Ni12Sn3Te (space group No. 123); r2SCAN; unscreened plasma frequency 2.41 eV; rms band velocity at the Fermi level 2.54 ×10⁵ m/s; ρ·λ 22.8 ×10⁻¹⁶ Ω m²; smallest intraband plasma frequency 1.50 eV; largest intraband plasma frequency 2.76 eV; resistivity–mean free path product along the best axis 17.2 ×10⁻¹⁶ Ω m²
Cs2MnSnTe4 (space group No. 70); r²SCAN+rVV10; minimum tin–tellurium bond distance d_min 2.76 angstrom; minimum manganese–tellurium bond distance d_min 2.77 angstrom; minimum cesium–tellurium bond distance d_min 3.92 angstrom
Rh2ZrAl (space group No. 139); r2SCAN; minimum rhodium–aluminum bond distance d_min 2.73 angstrom; minimum rhodium–zirconium bond distance d_min 2.73 angstrom
Hf2MoPd (space group No. 123), (110) face, 4.7 Å film; PBEsol; surface energy per unit area 2.14 J m-2
C11H10Cl2N2O4 (space group No. 2); r²SCAN+rVV10; ΔHf -0.34 eV/atom
La3Mg2Ag (space group P4/mmm); r2SCAN; CIELAB lightness L* 79; a* 1; CIELAB yellow-blue coordinate b* 2; C*ab 2
CaLa2In2 (space group P4/mbm); r2SCAN; site-resolved magnetic moment (Ca) 0.10 μ_B; site-resolved magnetic moment (La) 0.13 μ_B
zinc-blende SiGe, complex formed by B substituting for Si and a Si vacancy defect, an ordered alloy; HSE06 (remark: B_Si–v_Si(-3) can rearrange into a lower defect; B_Si–v_Si can rearrange into a lower defect; shallow levels aren't counted); lowest charge at which the defect is stable -3 e
KBaPO4 (space group Pnma), at 300 K; r2SCAN; frequency below which phonons contribute 50% of κL 51 cm^-1; frequency below which phonons contribute 90% of κL 181 cm^-1
La3Pt8Sb (space group No. 160); r2SCAN; ε2 at 0.5 eV excluding the intraband (Drude) term 64; ε2 at 0.75 eV excluding the intraband (Drude) term 57; ε2 at 1 eV excluding the intraband (Drude) term 23; ε2 at 1.25 eV excluding the intraband (Drude) term 25; ε2 at 1.5 eV excluding the intraband (Drude) term 21; ε2 at 2 eV excluding the intraband (Drude) term 23
Ca4AlCo3O10 (space group No. 8); r2SCAN; ΔHf -2.42 eV/atom
Cs3Ag2PbF9 (space group No. 164); r2SCAN; mean Cs Bader volume 32.8 Å3; mean Ag Bader volume 15.6 Å3; mean Pb Bader volume 17.6 Å3; mean F Bader volume 15.0 Å3
magnesium metavanadate (space group No. 12); B3LYP; theoretical lowest direct bandgap 4.497 eV
LaMg2Al9 (space group No. 166), (10-11) face, Al-terminated, with 2 Al, Al and 2 Al beneath; r2SCAN; electron work function 4.37 eV
C22H30O6S2 (space group No. 2); r²SCAN+rVV10; electron effective mass mn* (density of states) 8.5 m₀; CB effective density of states at 300 K 6.2e+20 per cm³; CB1–CB2 separation 1.39 eV; effective mass of holes 6.4 m₀; density-of-states mass md* for holes 7.4 m₀; VB effective density of states at 300 K 5e+20 per cm³
Cs2WO2S2 (space group No. 15); r2SCAN; total (electronic + ionic) dielectric constant 5.8
ScZrTiAl (space group No. 129); r2SCAN; density of states at the Fermi energy 0.74 per eV per atom
Mg4TeSe2S (space group No. 115); r²SCAN+rVV10 and r²SCAN; highest longitudinal piezoelectric constant e 0.28 C/m2; maximum longitudinal piezoelectric strain coefficient 6.0 pC/N; max. piezo charge constant d (shear mode) 11.1 pC/N; abs(dh) 0.0 pC/N; piezoelectric voltage constant g33 maximized over crystal orientation 94.6 mV m/N; highest electromechanical coupling constant K² (thickness mode) 1.6 %
NiPt5 (space group No. 65); r2SCAN; cell volume per atom 14.7 Å^3/atom
HgCd2Te2Se (space group No. 36); r²SCAN+rVV10 and r²SCAN; largest squared electromechanical coupling factor for thickness-shear vibration 1.6 %; thin-film piezo coefficient e31f (max.) 0.32 C/m2; maximum harvesting FOM (e31,f)²/(ε_0ε_r) 0.8 GPa
AgSnSbS4 (space group Imma), holes; HSE06 + SOC; maximum S²σ/τ at 300 K 18 ×10¹⁰ W/(m K² s); maximum S²σ/τ at 600 K 40 ×10¹⁰ W/(m K² s); maximum S²σ/τ at 900 K 55 ×10¹⁰ W/(m K² s)
Mg2PdZn (space group No. 123); r2SCAN; minimum magnesium–palladium bond distance d_min 2.73 angstrom; minimum magnesium–zinc bond distance d_min 2.82 angstrom
Na2Sr2NpO6 (space group C2/m); r²SCAN+U; net magnetization 0.09 μB per atom
RhIrZnSi (space group F-43m); r2SCAN; ε2 at 0.5 eV excluding the intraband (Drude) term 18; ε2 at 0.75 eV excluding the intraband (Drude) term 22; ε2 at 1 eV excluding the intraband (Drude) term 23; ε2 at 1.25 eV excluding the intraband (Drude) term 22; ε2 at 1.5 eV excluding the intraband (Drude) term 17; ε2 at 2 eV excluding the intraband (Drude) term 16